Simulation summary

| formula | symmetry | system | theory | wavenumber of the lowest-lying optical phonon at the Brillouin zone centre (negative if imaginary) [cm-1] | average linear thermal expansion coefficient at 300 K [ppm/°C] | thermodynamic Grüneisen parameter γ_th at 300 K | constant-pressure heat capacity at 300 K [J/(mol K)] | S at 298.15 K [J/(mol K)] | measured |
|---|---|---|---|---|---|---|---|---|---|
| Pb1 Y1 Zn1 | No. 216 | - | GGA-PBEsol | 118.9 | 19.70 | 2.031 | 76.77 | 137.88 | - |
| osmium dioxide (OsO2) | No. 136 | at 2.5 GPa | PET-OMAD-S (machine-learned potential) | 155.4 | 1.907 | 0.585 | 53.79 | 52.38 | OsO2 (P42/mnm) at ambient pressure: heat capacity 13.646 cal/(mol K) (298 K), standard entropy 12.4 cal/(mol K) (298 K); OsO2 (rutile, P42/mnm) at ambient pressure: linear thermal expansion coefficient 0 10⁻⁶/K (along c, 298 K) |
| cubic perovskite cesium cadmium fluoride (CsCdF3) | No. 221 | - | GGA-PBE | 73.27 | 17.26 | 1.338 | 119.65 | 188.40 | - |
| Ag2 Al1 Mg1 | No. 225 | - | PET-OMAD-S (machine-learned potential) | 86.85 | 22.00 | 2.375 | 98.76 | 151.36 | - |